Computed values

formula & symmetry & method & formation energy [eV/atom] \\
\hline
Hf6NbN7 & No. 148 & DFT-r2SCAN & -1.79 \\
Y2Ni3RhGe4 & No. 115 & DFT-r2SCAN & -0.77 \\
ordered GeTe0.8Se0.2 & No. 139 & r²SCAN+rVV10 & -0.03 \\
L12 TaIr3 & Pm-3m & DFT-r2SCAN & -0.76 \\